Formula & Space group & Case & Functional & Remark & Result \\
\hline
Ag2In2Se3S & C2 & interstitial H & hybrid DFT (HSE06) & - & (+/0) level relative to the valence band maximum 1.15 eV; (+/0) level's depth below the conduction band minimum 0.01 eV \\
SnNb2O6 & C2/c & interstitial Sn & r²SCAN with HSE06 band edges & further charges may be stable & (4+/2+) level relative to the valence band maximum 1.50 eV; (4+/2+) level's depth below the conduction band minimum 1.01 eV \\
non-crystalline Ge33.33O66.67 & - & oxygen-site nitrogen, mean value for the sites sampled & DFT (r2SCAN) & the same calculation in HSE06 failed its lab check; a learned potential made the glass & (+/0) level relative to the valence band maximum 0.57 eV; (0/-) level relative to the valence band maximum 2.27 eV \\
triclinic Ba2BiO4 & P1 & interstitial hydrogen & r²SCAN with HSE06 band edges & further charges may be stable & (+/-) level relative to the valence band maximum 0.55 eV \\
ilmenite MgO3Ti & - & missing oxygen atom & DD-RSH-CAM & further charges may be stable & (2+/+) level relative to the valence band maximum 4.54 eV; (2+/+) level's depth below the conduction band minimum 2.24 eV; (+/0) level relative to the valence band maximum 5.03 eV; (+/0) level's depth below the conduction band minimum 1.74 eV \\
Pb2(SO4)F2 & C2/c & interstitial H & DD-RSH-CAM & - & (+/-) level relative to the valence band maximum 4.25 eV; (+/-) level's depth below the conduction band minimum 2.26 eV \\
half-Heusler BiPdY & - & interstitial hydrogen & DD-RSH-CAM & - & (0/-) level relative to the valence band maximum 0.00 eV; (0/-) level's depth below the conduction band minimum 0.10 eV \\
BaZnPF & P4/nmm & interstitial H & r²SCAN with HSE06 band edges & - & (+/0) level relative to the valence band maximum 1.21 eV; (+/0) level's depth below the conduction band minimum 0.01 eV \\
calcite-type BO3Sc & R-3c & missing scandium atom & r²SCAN with HSE06 band edges & - & (2-/3-) level relative to the valence band maximum 2.27 eV; (2-/3-) level's depth below the conduction band minimum 4.03 eV \\
tetragonal AlAuTe2 & P42/m & tellurium-site iodine & r²SCAN+rVV10 with HSE06 band edges & - & (+/-) level relative to the valence band maximum 1.40 eV; (+/-) level's depth below the conduction band minimum 1.02 eV \\
tetragonal AgIn3P2Te2 & P-4m2 & silver-site strontium & r²SCAN+rVV10 with HSE06 band edges & - & (+/0) level relative to the valence band maximum 0.72 eV; (+/0) level's depth below the conduction band minimum 0.01 eV \\
Ga2AlN3 & Imm2 & Mg on Ga's site & r²SCAN with HSE06 band edges & further charges may be stable & (0/-) level relative to the valence band maximum 0.60 eV; (0/-) level's depth below the conduction band minimum 3.16 eV \\
gamma-Ge3N4 & - & nitrogen-on-germanium antisite, at (0.12, 0.12, 0.12), Wyckoff 8a & DD-RSH-CAM & further charges may be stable & (+/-) level relative to the valence band maximum 2.20 eV; (+/-) level's depth below the conduction band minimum 1.63 eV; (-/2-) level relative to the valence band maximum 3.74 eV; (-/2-) level's depth below the conduction band minimum 0.09 eV \\
cubic O8W2Zr & P213 & zirconium-site erbium & r²SCAN with HSE06 band edges & 4f levels left out & (0/-) level relative to the valence band maximum 1.49 eV; (0/-) level's depth below the conduction band minimum 3.70 eV \\
CsHoCdTe3 & Cmcm & Cd vacancy & r²SCAN+rVV10 with HSE06 band edges & 4f levels left out & (-/2-) level relative to the valence band maximum 0.77 eV; (-/2-) level's depth below the conduction band minimum 1.43 eV \\
monoclinic O6S2Sn & P21/c & tin-site aluminum & r²SCAN with HSE06 band edges & further charges may be stable & (0/-) level relative to the valence band maximum 1.93 eV; (0/-) level's depth below the conduction band minimum 2.45 eV \\